First-principles data

| formula | theory | ρph(300 K) along the best-conducting direction (r2SCAN) [μΩ-cm] | ratio of the largest to the smallest principal resistivity calculated with r2SCAN | electrical resistivity due to phonon scattering at 77 K, calculated with Ziman's formula and the r2SCAN functional [μΩ-cm] | phonon-limited temperature coefficient of resistivity α (r2SCAN, 300 K) [% per K] | electron transport lifetime τtr at 300 K (Drude model, r2SCAN) [fs] | intraband plasma energy at the r2SCAN level [eV] |
|---|---|---|---|---|---|---|---|
| rock-salt scandium antimonide | DFT (r2SCAN) | 16.82 | 1 | 2.23 | 0.37 | 42.0 | 2.63 |